At the HSE06 hybrid DFT level, Hf5Sn2Te2S10 [#12] shows a calculated band gap of 0.88 eV.

At the HSEsol level, BaAl2GeSe6 [#1] shows a calculated least direct gap of 3.06 eV, a density of 4.68 g/cm³ and an energy above competing phases of 21 meV/atom.

According to DFT (PBEsol), BaMg2Se3 [#36] has a density of 3.78 g/cm³.

According to r2SCAN meta-GGA, ReC2 [#194] has a lowest optical phonon at the zone centre (negative if imaginary) of -62.37 cm⁻¹.